DFT results

Compound	Symmetry	Theory	Remark	Result
BaSrMgAs2	Cmc21	r2SCAN and r2SCAN+rVV10	signs depend on the cell's orientation	r33 Pockels coefficient -2.15 pm/V; r23 Pockels coefficient 1.74 pm/V; r42 Pockels coefficient 1.07 pm/V; r13 Pockels coefficient 1.03 pm/V; r51 Pockels coefficient 0.80 pm/V
hexagonal BaZnOTe	P6_3mc, #186	r2SCAN and r2SCAN+rVV10	signs depend on the cell's orientation	r33 Pockels coefficient 2.75 pm/V; r51 Pockels coefficient 0.40 pm/V; r13 Pockels coefficient 0.18 pm/V
tetragonal Hf2TiPt4Sb4	I-42m, #121	r²SCAN	signs depend on the cell's orientation	r41 Pockels coefficient 1.66 pm/V; r63 Pockels coefficient 1.53 pm/V
orthorhombic In4AsP3	Amm2, #38	r2SCAN and r2SCAN+rVV10	signs depend on the cell's orientation	r42 Pockels coefficient -2.66 pm/V; r23 Pockels coefficient -2.65 pm/V; r51 Pockels coefficient 2.61 pm/V; r13 Pockels coefficient 2.59 pm/V; r33 Pockels coefficient -0.09 pm/V
orthorhombic Ag3NbSe2S2	Cmm2, #35	r2SCAN and r2SCAN+rVV10	signs depend on the cell's orientation	r33 Pockels coefficient 0.76 pm/V; r51 Pockels coefficient -0.62 pm/V; r23 Pockels coefficient 0.43 pm/V; r13 Pockels coefficient -0.34 pm/V; r42 Pockels coefficient 0.26 pm/V
orthorhombic LiGe2N3	Cmc2_1, #36	r²SCAN	signs depend on the cell's orientation	r13 Pockels coefficient -0.73 pm/V; r23 Pockels coefficient -0.53 pm/V; r51 Pockels coefficient -0.51 pm/V; r33 Pockels coefficient -0.23 pm/V; r42 Pockels coefficient -0.11 pm/V
rhombohedral CdAl4As4Se	R3m, #160	r²SCAN	signs depend on the cell's orientation	r33 Pockels coefficient -1.72 pm/V; r22 Pockels coefficient 1.14 pm/V; r51 Pockels coefficient 0.99 pm/V; r13 Pockels coefficient 0.85 pm/V
trigonal SnB2O3F2	P31m, #157	r²SCAN	signs depend on the cell's orientation	r33 Pockels coefficient 4.90 pm/V; r51 Pockels coefficient 2.31 pm/V; r13 Pockels coefficient 1.93 pm/V; r11 Pockels coefficient 0.30 pm/V
cubic LiMgAs	F-43m, #216	r²SCAN	signs depend on the cell's orientation	r41 Pockels coefficient 1.80 pm/V
MoSBr	F-43m	r²SCAN	signs depend on the cell's orientation	r41 Pockels coefficient -2.89 pm/V
hexagonal Nd3CuGeS7	P6_3, #173	r²SCAN	signs depend on the cell's orientation	r33 Pockels coefficient -0.94 pm/V; r13 Pockels coefficient 0.30 pm/V; r51 Pockels coefficient -0.25 pm/V; r41 Pockels coefficient 0.07 pm/V
triclinic ZnGaAlTe3Se	P1, #1	r2SCAN and r2SCAN+rVV10	signs depend on the cell's orientation	r21 Pockels coefficient 0.16 pm/V; r31 Pockels coefficient 0.12 pm/V; r13 Pockels coefficient -0.11 pm/V; r61 Pockels coefficient -0.09 pm/V; r53 Pockels coefficient 0.04 pm/V; r12 Pockels coefficient 0.02 pm/V